Calculated properties

We ran HSE06 with spin–orbit coupling on electrons in BiZnO3 [R3] and found that its thermopower S with 1e+18 carriers/cm³ at 300 K is -486 μV/K, its thermopower S with 1e+19 carriers/cm³ at 300 K is -290 μV/K, its thermopower S with 1e+20 carriers/cm³ at 300 K is -119 μV/K and its thermopower S with 1e+21 carriers/cm³ at 300 K is -31 μV/K.
When valence-band holes in K$_{5}$Te$_{3}$ [I4/m] is calculated with r²SCAN with spin–orbit coupling (remark: The undoped crystal's own electrons and holes change the coefficient by 10 μV/K or more up to 10¹⁹ per cm³ at 300 K, up to 10²¹ at 600 K and up to 10²¹ at 900 K, and the second set's often at heavier doping and lower temperature too. Those values, of which some even have their sign reversed, hang on the gap, and on giving electrons and holes the same relaxation time. r2SCAN usually makes a gap too narrow. HSE06 gives these bands a gap of 0.75 eV; The holes are so heavy that they may hop rather than move in bands, which the calculation assumes), the thermopower S with 1e+18 carriers/cm³ at 300 K is -467 μV/K, the thermopower S with 1e+19 carriers/cm³ at 300 K is 401 μV/K, the thermopower S with 1e+20 carriers/cm³ at 300 K is 304 μV/K and the thermopower S with 1e+21 carriers/cm³ at 300 K is 106 μV/K.